Calculated properties

With r2SCAN, we obtain for Ag7O6 in R-3m an energy of formation of -0.1 eV/atom.
With r2SCAN, we obtain for Mn2CoGa in P4122 an energy of formation of -0.1 eV/atom.
Calculations on wurtzite SiGe in P63mc with r2SCAN yield an energy of formation of 0.0 eV/atom.
With PBEsol, we obtain for Au2AgSn in P-6m2 an energy of formation of 0.0 eV/atom.
Calculations on Ti6CuGe in Pm-3 with r2SCAN yield an energy of formation of -0.3 eV/atom.
Calculations on NbCu in P63/mmc with r2SCAN yield an energy of formation of 0.6 eV/atom.
With r2SCAN, we obtain for LaIr3 in R-3m an energy of formation of -0.6 eV/atom.
With r2SCAN, we obtain for Mg2NiIr in Fm-3m an energy of formation of -0.3 eV/atom.
In experiments on WO3 (monoclinic, P21/c), the formation enthalpy is -842.7 kJ/mol (298 K). Calculations on tungsten trioxide in R3 with r2SCAN yield an energy of formation of -2.3 eV/atom.
Calculations on Ni5V2O10 in C2/m with r²SCAN+rVV10 yield an energy of formation of -1.6 eV/atom.
With r²SCAN+rVV10, we obtain for KOsWO6 in Ima2 an energy of formation of -1.9 eV/atom.
As measured, TiNi3 (hexagonal, P63/mmc) has a formation enthalpy of -139.3 kJ/mol (298 K). With r2SCAN, we obtain for L12 TiNi3 (NSP calculation) an energy of formation of -0.4 eV/atom.
Experiment gives BeSO4 (I-4) a formation enthalpy of -1205.2 kJ/mol (alpha). With PBEsol, we obtain for α-beryllium sulfate an energy of formation of -2.0 eV/atom.
When HfH2 (I4/mmm) is measured, the formation enthalpy is -133 kJ/mol, or -0.459 eV/atom (298 K). Calculations on ε-hafnium dihydride in I4/mmm with PET-OMat-S (machine-learned potential) yield an energy of formation of -0.5 eV/atom.
Calculations on ZrTi2Pb2Sn2 in Fmmm with PBE yield an energy of formation of 0.0 eV/atom.
Calculations on LuNi2Ga2 in I4/mmm with LDA (remark: doubtful: it includes the strain energy of another functional's geometry) yield an energy of formation of -0.5 eV/atom.
With r2SCAN, we obtain for Hf2SnN MAX phase in P63/mmc an energy of formation of -1.1 eV/atom.
Calculations on MoTiN2 in P-6m2 with r2SCAN yield an energy of formation of -1.1 eV/atom.
Calculations on SrRuN in P42/mmc with r²SCAN+rVV10 yield an energy of formation of -0.4 eV/atom.
With r2SCAN, we obtain for TaOsP in Pnma an energy of formation of -0.6 eV/atom.
Calculations on Ba2PbO3 in C2 with r2SCAN yield an energy of formation of -2.3 eV/atom.
With r²SCAN+rVV10, we obtain for TaReO6 in P21 an energy of formation of -2.3 eV/atom.
Calculations on Ag3VTe4 in P-43m with r2SCAN yield an energy of formation of -0.2 eV/atom.
Calculations on dibarium ferrite in Pmma with r2SCAN yield an energy of formation of -2.3 eV/atom.
Calculations on K2LiGaF6 in Fm-3m with r2SCAN yield an energy of formation of -3.1 eV/atom.
Calculations on C14 Laves phase Mg2Cu3Si with r2SCAN yield an energy of formation of -0.2 eV/atom.
With PBE, we obtain for samarium oxyiodide in P4/nmm an energy of formation of -2.7 eV/atom.
Calculations on BeBrF in C2/c with r²SCAN+rVV10 yield an energy of formation of -2.3 eV/atom.
Calculations on cubic perovskite BaNbO3 in Pm-3m with r2SCAN yield an energy of formation of -3.1 eV/atom.
With r²SCAN+rVV10, we obtain for BiAlSeCl4 in I-4 an energy of formation of -1.4 eV/atom.
Calculations on Ni2Al in Cmmm with r2SCAN yield an energy of formation of -0.5 eV/atom.
Calculations on FeCoPt in I4mm with PBE (remark: doubtful: it includes the strain energy of another functional's geometry) yield an energy of formation of -0.1 eV/atom.